Calculated properties

According to r2SCAN, Tl2CoI4 (space group P21) has a conventional cell volume (Z = 2) of 569.8 Å³.

At the PET-OMat-S (machine-learned potential) level, trigonal In<sub>6</sub>As<sub>5</sub>Sb (space group P3m1, No. 156) shows a conventional cell volume (Z = 1) of 369.2 Å³.

At the r2SCAN level, La2RhIn4Si2 (space group I4/mmm) shows a conventional cell volume (18 atoms) of 431.1 Å³.

According to r2SCAN+rVV10, hexagonal V<sub>2</sub>CrTa<sub>3</sub>C<sub>6</sub> (space group P-6, No. 174) has a conventional cell volume of 129.9 Å³ and a number of atoms in the cell of 12.

According to r2SCAN+rVV10, tetragonal BaCr<sub>2</sub>P<sub>2</sub> (space group I4/mmm, No. 139) has a conventional cell volume (Z = 2) of 202.1 Å³.

According to r2SCAN, Mn8FeGe7N16 (space group P-4) has a conventional cell volume of 372.5 Å³, a number of atoms in the cell of 32 and a volume per atom of 11.64 Å³.

According to r2SCAN, Ga5P3Te3 (space group Cm) has a conventional cell volume of 547.4 Å³ and a number of atoms in the cell of 22.

At the LDA level, MoVC (space group P3m1) shows a conventional cell volume (Z = 1) of 33.75 Å³.